r2SCAN gives monoclinic KInS2 (#15) a density of 3.19 g/cm³, an energy above competing phases of -64 meV/atom and a cohesive energy of 3.46 eV/atom.
r2SCAN gives Pd2GeAs (P-6m2) a density of 8.76 g/cm³, a cohesive energy of 4.06 eV/atom and a states at Fermi level of 0.344 per eV per atom.
r2SCAN predicts that trigonal Tc2Al2Ge (#164) has a density of 6.60 g/cm³, an energy above competing phases of 330 meV/atom, a cohesive energy of 4.86 eV/atom and a states at Fermi level of 0.70 per eV per atom.
r2SCAN predicts that trigonal CrHf2CN2 (#164) has a density of 11.29 g/cm³, an energy above competing phases of 57 meV/atom, a cohesive energy of 6.84 eV/atom and a states at Fermi level of 0.17 per eV per atom.
r²SCAN+rVV10 gives monoclinic Ba2OICl (#12) a density of 4.71 g/cm³, an energy above competing phases of 10 meV/atom and a cohesive energy of 4.76 eV/atom.
r2SCAN predicts that double perovskite La2ZnTiO6 has a density of 6.54 g/cm³, an energy above competing phases of -2 meV/atom and a cohesive energy of 6.38 eV/atom.
r²SCAN+rVV10 gives orthorhombic Rb2AgTaSe4 (#70) a density of 5.08 g/cm³ and a cohesive energy of 4.08 eV/atom.
r2SCAN predicts that triclinic CuZrF6 (#2) has a density of 3.90 g/cm³, an energy above competing phases of 44 meV/atom and a cohesive energy of 5.03 eV/atom.
r2SCAN gives SrEuCrNbO6 (F-43m) a density of 6.54 g/cm³, an energy above competing phases of 10 meV/atom, a cohesive energy of 6.16 eV/atom and a states at Fermi level of 0.08 per eV per atom.
r²SCAN+rVV10 gives orthorhombic LaLuSe3 (#63) a density of 6.90 g/cm³, an energy above competing phases of -10 meV/atom and a cohesive energy of 5.62 eV/atom.
r²SCAN+rVV10 gives Pb3LaO4Cl (I4mm) a density of 7.97 g/cm³, an energy above competing phases of 23 meV/atom and a cohesive energy of 4.94 eV/atom.
r2SCAN gives Bi2ZnPdO6 (P21/c) a density of 9.13 g/cm³, an energy above competing phases of 51 meV/atom and a cohesive energy of 3.81 eV/atom.
r2SCAN gives orthorhombic Li2Se (#62) a density of 3.07 g/cm³, an energy above competing phases of 55 meV/atom and a cohesive energy of 3.27 eV/atom. Experimentally, Li2Se (Fm-3m) has a density of 2.91 g/cm³ and a cohesive energy of 3.34 eV per atom (heats of formation).
r2SCAN predicts that orthorhombic Hf3Nb6Se (#63) has a density of 10.25 g/cm³, an energy above competing phases of 80 meV/atom, a cohesive energy of 6.22 eV/atom and a states at Fermi level of 1.06 per eV per atom.
r²SCAN+rVV10 gives La2(CN2)3 (R-3c) a density of 3.13 g/cm³ and a cohesive energy of 6.37 eV/atom.
r2SCAN gives Nb2Ir6B (Fm-3m) a density of 17.63 g/cm³, an energy above competing phases of 97 meV/atom, a cohesive energy of 7.40 eV/atom and a states at Fermi level of 0.51 per eV per atom.
PBE gives tetragonal Mn2CoGa (#123) a density of 7.70 g/cm³, an energy above competing phases of 86 meV/atom, a cohesive energy of 3.92 eV/atom and a states at Fermi level of 0.37 per eV per atom.
PBE gives VP2O7 (P21) a density of 2.85 g/cm³, an energy above competing phases of 6 meV/atom and a cohesive energy of 5.61 eV/atom.
PBE predicts that cubic GdHO (#216) has a density of 7.40 g/cm³, an energy above competing phases of -34 meV/atom and a cohesive energy of 5.24 eV/atom.
r²SCAN+rVV10 predicts that rhombohedral K5CuSb2 (#166) has a density of 2.99 g/cm³, an energy above competing phases of 4 meV/atom and a cohesive energy of 2.27 eV/atom.
PBE predicts that orthorhombic Mg3Pd2AuH3 (#47) has a density of 7.14 g/cm³, an energy above competing phases of 51 meV/atom, a cohesive energy of 2.83 eV/atom and a states at Fermi level of 0.22 per eV per atom.
r2SCAN predicts that delafossite AgScO2 (#166) has a density of 5.57 g/cm³, an energy above competing phases of -32 meV/atom and a cohesive energy of 5.64 eV/atom.
PBE predicts that monoclinic MgScO(BO3) (#12) has a density of 3.23 g/cm³ and a cohesive energy of 6.39 eV/atom. In experiments on MgScO(BO3) (warwickite, Pnma), the density is 3.325 g/cm³ (X-ray diffraction).
r²SCAN+D4 gives rhombohedral ZrI3 (#155) a density of 5.18 g/cm³ and an energy above competing phases of 51 meV/atom. In the lab, ZrI3 (phase not stated) shows a density of 5.18 g/cm³.
PBE predicts that beta-RbCrCl3 (#12) has a density of 2.88 g/cm³, an energy above competing phases of 63 meV/atom and a cohesive energy of 3.25 eV/atom.
r²SCAN+U gives CoCrHTeO6 (Pc) a density of 5.64 g/cm³ and an energy above competing phases of 32 meV/atom.
r2SCAN predicts that β-Nb2N (P-31m) has a density of 8.21 g/cm³, an energy above competing phases of -152 meV/atom, a cohesive energy of 6.94 eV/atom and a states at Fermi level of 0.37 per eV per atom. In experiments on Nb2N (hexagonal, P63/mmc), the density is 8.3 g/cm³.
r2SCAN predicts that UAsSe (P4/nmm) has a density of 9.37 g/cm³, an energy above competing phases of -77 meV/atom, a cohesive energy of 4.96 eV/atom and a states at Fermi level of 0.54 per eV per atom. Experimentally, it has a density of 9.831 g/cm³ (PbFCl type, X-ray diffraction).
r2SCAN predicts that hexagonal HfCo3B2 (#191) has a density of 10.40 g/cm³, an energy above competing phases of 47 meV/atom, a cohesive energy of 5.98 eV/atom and a states at Fermi level of 0.327 per eV per atom.
vdW-DF-cx predicts that orthorhombic LuAuOSe (#67) has a density of 10.88 g/cm³ and an energy above competing phases of 93 meV/atom.
r2SCAN gives Tc2OsRh2 (R3m) a density of 14.10 g/cm³, a cohesive energy of 6.39 eV/atom and a states at Fermi level of 0.98 per eV per atom.
r2SCAN predicts that A15 Ta3Si (Pm-3n) has a density of 14.31 g/cm³, a cohesive energy of 7.44 eV/atom and a states at Fermi level of 1.154 per eV per atom. When Ta3Si (PTi3 type, P42/n) is measured, the density is 14.11 g/cm³.